Crystal & Space group & Functional & Result \\
\hline
SrCdGa4O8 & Imm2 & r²SCAN & cell volume 371.0 Å³; number of atoms in the cell 28 \\
MgTaVCoIr2Sb3 & Pna21 & r²SCAN & cell volume V 634.0 Å³; number of atoms in the cell 36 \\
Mg2HgSTe2 & Imm2 & GGA-PBEsol & unit cell volume 360.1 Å³; number of atoms in the cell 12 \\
CaAgBi & F-43m & WC & unit cell volume 323.1 Å³; number of formula units Z 4 \\
ZrWGe2Si2 & P4mm & r²SCAN & unit cell volume (Z = 1) 94.07 Å³; volume per atom 15.68 Å³ \\
Al2Ga2SnO8 & C2/m & MACE-MPA-0 (machine-learned potential) & conventional cell volume 300.6 Å³; number of atoms in the cell 26 \\
Na3GaP2O8 & C2/m & GGA-PBEsol & unit-cell volume (Z = 2) 312.1 Å³ \\
HgZnSSe & R3m & SevenNet-l3i5+D3(BJ) (machine-learned potential) & volume of the conventional unit cell (hexagonal axes) 289.8 Å³; number of formula units Z 3 \\
MnFe2 & P-3m1 & GGA-PBE & unit cell volume (Z = 1) 31.41 Å³; volume per atom 10.47 Å³ \\
TiTaSi & Fmmm & r²SCAN & conventional cell volume 377.5 Å³; number of atoms in the cell 24 \\
Zn8Ti12N9 & P-3 & r²SCAN & unit cell volume 689.6 Å³; number of formula units Z 2; volume per atom 11.89 Å³ \\
EuCo9In2 & P4/mbm & PBE+U & volume of the conventional unit cell 337.9 Å³; number of formula units Z 2 \\
SrCa2Zn2In2 & R-3m & r²SCAN & unit cell volume (hexagonal axes) 594.7 Å³; number of formula units Z 3 \\
Mg2Sn4S5Se & Pmm2 & MACE-MPA-0 (machine-learned potential) & unit cell volume 280.5 Å³; number of formula units Z 1 \\
Li2O (lithium oxide) & I41/amd & r²SCAN & unit-cell volume (12 atoms) 128.6 Å³ \\
CdSn3O4 & I4mm & DFT-LDA & volume of the unit cell (Z = 2) 254.7 Å³ \\